DFT results

Within r2SCAN+D3(BJ), C3H6N6O5 (P21/c) (P = 3 GPa) (remark: doubtful) is found to have an electron effective mass m* of 6.82 mₑ.

Within r2SCAN+rVV10, C16H20Cl2CuN8O6 (P-1) is found to have a spin splitting between the valence band edges of 0.14 eV and an opposite-spin CBM relative to the overall CBM of 0.56 eV.

Within HSE06, Sc3Sb2Se (Immm) is found to have a compression modulus of 76 GPa.

Within r2SCAN+rVV10 with HSE06 band edges, the MoTe2(0001) [P63/mmc]/CdS(10-10) [P63mc] interface is found to have a valence band step from CdS to MoTe2 of 1.18 eV and a conduction band step from CdS to MoTe2 of 0.20 eV. Experimentally, the interface of MoTe2 with CdS has a valence band offset of 0.9 eV (MoTe2's edge is the higher, CdS(0001) film on MoTe2(0001), photoemission).

Within r2SCAN+rVV10, PbTe(111) [Fm-3m] on a TlI(010) [Cmcm] substrate is found to have an ideal work of separation (W_sep) of 0.303 J/m^2, a minimum interfacial distance of 3.31 Å and a dipole-induced potential shift at the interface of -0.0866 eV.

Ag2Ni2TeO6 (C2/m) was studied in r2SCAN+U, where its shortest Te–O bond length equals 1.95 Å, its shortest Ni–O bond length equals 2.07 Å and its shortest Ag–O bond length equals 2.41 Å.

Within PBEsol, Ca4SeSF4 (C2/m) is found to have a transverse elastic wave velocity in the polycrystal of 3.425 km s⁻¹ and a θD from the mean sound velocity of 436.9 K.

HfZrZn17 (R3m) was studied in r2SCAN, where its Hf-site Vzz equals 3.99 ×10²¹ V/m², its electric field gradient asymmetry η at the hafnium nucleus equals 0.00, its Hf quadrupolar coupling constant CQ (absolute value) equals 325 MHz, its highest ν_NQR(Hf) equals 69.7 MHz, its Zr-site Vzz equals 1.39 ×10²¹ V/m² and its electric field gradient asymmetry η at the zirconium nucleus equals 0.00.

TaRh4Al5 (P4/mmm) was studied in LDA, where its near-Fermi-level density of states (DOS, window half-width ≈ 0.2 eV) equals 0.309 states/eV per atom.

Within SevenNet-0 (machine-learned potential), LiLuS2 (P-3m1) is found to have a lowest ω_opt(Γ) (< 0 if imaginary) of -49.64 1/cm.

Within r2SCAN with spin–orbit coupling, free holes in CuAl(SO4)2 (C2/m) (remark: The holes are so heavy that they may hop rather than move in bands, which the calculation assumes) is found to have a S (900 K, doping 1e+18 cm⁻³) of 825 uV/K, a S (900 K, doping 1e+19 cm⁻³) of 626 uV/K, a S (900 K, doping 1e+20 cm⁻³) of 428 uV/K and a S (900 K, doping 1e+21 cm⁻³) of 224 uV/K.

Within HSE06, Ga4PAsSb2 (Pmm2) is found to have a computed Eg of 0.70 eV.